Crystal  Space group  Functional  Result
SrScAgTe3  Cmcm  MACE-MPA-0+D3(BJ) (machine-learned potential)  unit cell volume (24 atoms) 665.4 Å³
tetragonal MgCu2SnTe4  I-42m, #121  TM  unit cell volume (16 atoms) 466.4 Å³; volume per atom 29.15 Å³
rhombohedral Zr4O3  R-3m, #166  DFT (PBEsol)  unit cell volume (hexagonal axes) 322.1 Å³; number of atoms in the cell 21
hexagonal ThCu2In  P63/mmc, #194  DFT (r2SCAN)  unit cell volume (Z = 2) 159.4 Å³